Calculations on Hf2Zr3Zn (P4/mmm) with HSE06 hybrid DFT (remark: doubtful: it includes the strain energy of another functional's geometry) yield a formation energy per atom of -0.05 eV atom⁻¹.

Calculations on monoclinic C₁₀H₈N₂ (P2₁/c) with r²SCAN+rVV10 yield a formation energy per atom of 0.14 eV atom⁻¹.

With r²SCAN+U, we obtain for hexagonal nickel orthoborate (P6/m) (spin polarization neglected) a formation energy per atom of -1.50 eV atom⁻¹.

With r2SCAN meta-GGA, we obtain for monoclinic Y₂Ta₃Si₄ (P2₁/c) a formation energy per atom of -0.81 eV atom⁻¹.

Calculations on YMg3Zn8 (P3m1) with r2SCAN meta-GGA yield a formation energy per atom of -0.23 eV atom⁻¹.

With r²SCAN+rVV10, we obtain for tetragonal RbPrSe₄ (P4/nbm) a formation energy per atom of -1.38 eV atom⁻¹.

Calculations on Ca2SeTe (R-3m) with LAK (remark: doubtful: it includes the strain energy of another functional's geometry) yield a formation energy per atom of -1.95 eV atom⁻¹.

With SevenNet-l3i5 (machine-learned potential), we obtain for hexagonal LaPt₂Ag₃ (P6/mmm) a formation energy per atom of -0.39 eV atom⁻¹.

Calculations on alpha-BaZn2As2 (Pnma) with DFT (PBEsol) yield a formation energy per atom of -0.69 eV atom⁻¹.

Calculations on rhombohedral Al₂PAs (R3̄m) with DFT (PBEsol) yield a formation energy per atom of -0.22 eV atom⁻¹.

Calculations on cubic ReRuFeAl (F4̄3m) with optPBE-vdW yield a formation energy per atom of -0.11 eV atom⁻¹.

With r²SCAN+U, we obtain for PdCrSbO6 (P42nm) a formation energy per atom of -1.51 eV atom⁻¹.